Q: What does PBEsol+DMFT give for a slab model of the (101̄1) surface of Cr₂Pd₂C (~7 Å thick, indexed on the ordered crystal's axes, outermost Cr replaced by Fe)?
A: The Sommerfeld parameter γ is 29.385 mJ/(mol K²).

Q: What does PBEsol+DMFT give for SrRhIrGe₂ in I4̄m2?
A: The Sommerfeld parameter γ is 3.055 mJ/(mol K²).

Task: estimate the PBEsol+DMFT result for HfCo₂Au in P4/mmm.
Answer: Sommerfeld parameter γ 25.516 mJ/(mol K²)

Q: What does PBEsol+DMFT give for IrRh in Pmmn?
A: The Sommerfeld parameter γ is 5.432 mJ/(mol K²).